First-principles data

crystal & space group & system & theory & remark & calculated band gap [eV] & experiment \\
\hline
Na2BiAuCl6 & P1 & - & HSE06 & - & 4.3 & - \\
AlInLi$_2$SeS$_3$ & P1 & - & optB86b-vdW & - & 2.7 & - \\
Ca2BeGe2O7 & P-421m & - & HSE06 & - & 5.6 & - \\
YIrInGa$_4$ intermetallic & P4/mmm & - & HSE03+SOC & - & 0.0 & - \\
Hg$_3$O$_2$Cl$_2$ & P2$_1$/c & - & HSE06 & - & 1.3 & - \\
ScTiCu$_4$Ga$_2$ intermetallic & P4/mmm & - & LDA & - & 0.0 & - \\
Tl2OsO5 & P21/c & - & HSE06 & - & 1.5 & - \\
BaPd$_3$Ag$_9$ intermetallic & C2/m & - & r²SCAN & - & 0.0 & - \\
CsNa2Bi & R3m & - & HSE06 & - & 0.3 & - \\
Ca5Mn8O13 & R3m & - & HSE06 & - & 3.1 & - \\
TiVN2 & P4/mmm & - & HSE06 & - & 0.0 & - \\
CaRuO$_3$ (calcium ruthenium trioxide) & P6$_3$22 & - & HSE06 & - & 0.9 & CaRuO3 (Pnma): band gap = 0 eV (a metal, no gap) \\
Ca$_3$Y intermetallic & P4/mmm & - & optPBE-vdW & - & 0.0 & - \\
Cs2MnAlS4 & Fddd & - & HSE06 & - & 1.3 & - \\
calcium cobalt silicide CaCo$_2$Si$_2$ & I4/mmm & uniaxial strain ∥ [110]: +3%, transverse dimensions constant & HSE06 & - & 0.0 & - \\
cesium mercury manganese chloride Cs$_2$HgMnCl$_6$ & Fm-3m & - & HSE06 & - & 1.7 & - \\
Cs$_2$SbF$_8$ & C2/m & - & HSE06 & - & 4.4 & - \\
KTmTe2 & R-3m & - & HSE06 & 4f levels left out & 2.0 & - \\
Dy$_2$Ti$_2$O$_7$ (dysprosium titanate) & Fd-3m & - & HSE06 & 4f levels left out & 4.5 & - \\
Zn$_3$Fe$_9$P$_8$O$_{32}$ & P-1 & - & r2SCAN+U & - & 3.1 & - \\
MgS (magnesium sulfide) & Pmmn & - & HSE06 & - & 4.4 & - \\
Pb$_5$S$_3$SeTe & Imm2 & - & HSE06 & - & 0.7 & - \\
Ag4MgF6 & P4/mnc & - & HSE06 & - & 2.7 & - \\
LaHBr2 & R3m & - & M08-SO & - & 7.1 & - \\